Within DFT-r2SCAN, B20 MnSi is found to have a M_tot of 2.02 μB per formula unit.
Within HSEsol, Mg8Zn8Sn7Ge9AsN31 (P1) is found to have a magnetic moment of 0.00 μB per formula unit.
PbTi(BO3)2 (R-3) was studied in DFT-HSE06, where its total magnetic moment equals 0.00 μB/formula unit.
YSc2Mg9 (R-3m) was studied in DFT-r2SCAN, where its M_tot equals 1.19 μB per formula unit.